DFT results

| Crystal | Space group | System | Functional | Remark | Result |
|---|---|---|---|---|---|
| SiAs2Te4 | R-3m, No. 166 | - | r2SCAN+rVV10 | - | shear modulus 29.5 GPa; Young's modulus 71.0 GPa; Poisson ratio 0.20; density 6.09 g/cm³; hydrostatic bulk modulus 36.6 GPa; universal anisotropy index 1.6 |
| amorphous Ti0.56Zr0.32Al0.12 | - | - | r²SCAN | a learned potential made the glass; some cells are partly ordered; this method failed its lab check | total thermal conductivity at 300 K 4.81 W/(m K); electronic thermal conductivity at 300 K 4.15 W/(m K); vibrational thermal conductivity at 300 K 0.67 W/(m K) |
| perovskite GdTiO3 | - | - | r2SCAN+U | - | site moments (Gd) 6.83 μB; site moments (Ti) -0.67 μB |
| ordered ZnGe0.5Si0.5N2 | P2_1, No. 4 | - | r²SCAN | - | elastic constant (C44) 106 GPa; elastic constant (C55) 119 GPa; elastic constant (C66) 93.0 GPa; elastic constant (C15) -0.8 GPa; elastic constant (C25) -2.9 GPa; elastic constant (C35) -1.1 GPa |
| VWMo4 | Cmmm | - | r²SCAN | - | elastic constant (C11) 425 GPa; elastic constant (C12) 163 GPa; elastic constant (C13) 219 GPa; elastic constant (C22) 487 GPa; elastic constant (C23) 162 GPa; elastic constant (C33) 426 GPa |
| KY2CuS4 | Cmcm, No. 63 | - | r2SCAN + SOC | The undoped crystal's own electrons and holes change the coefficient by 10 μV/K or more up to 10¹⁸ per cm³ at 900 K, and the second set's often at heavier doping and lower temperature too. Those values hang on the gap, and on giving electrons and holes the same relaxation time. r2SCAN usually makes a gap too narrow | undoped Seebeck coefficient with scattering by density of states (600 K) -708 μV/K; undoped Seebeck coefficient with scattering by density of states (900 K) -579 μV/K |
| CaMgIn2 | P4/mmm | - | r²SCAN | - | volume 25.2 Å³/atom |
| Co2S | Cmcm | at 6 GPa | vdW-DF | - | density of states within about 0.2 eV of the Fermi level 0.905 states/eV per atom |
| TaRuFeZn | F-43m, No. 216 | - | SevenNet-l3i5 (machine-learned potential) | - | lowest optical phonon at the zone centre (negative if imaginary) 127.6 cm⁻¹ |
| Th3P2N2 | I2_13, No. 199 | - | r²SCAN | - | formation energy -1.39 eV/atom |
| Li2FeF4 | P42/mnm | - | r2SCAN+U | - | volume 12.9 Å³/atom |
| rock-salt AgBr | - | - | r2SCAN shifted to the HSE06 gap | - | direct absorption at 589 nm 0.00 per μm; efficiency of an ideal solar cell 0.5 μm thick by direct absorption 0.2 % |
| MgP | P4_2/mnm, No. 136 | - | r²SCAN | - | highest polar longitudinal frequency 380 cm-1 |
| C7H11KO9S | P-1, No. 2 | - | HSE | - | calculated band gap 4.25 eV |
| Tl3BrCl2 | Immm, No. 71 | - | r2SCAN+rVV10 | - | density 6.32 g/cm³ |
| TlAlF4 | I4/mcm, No. 140 | - | r²SCAN | - | electron effective mass 0.56 m_e |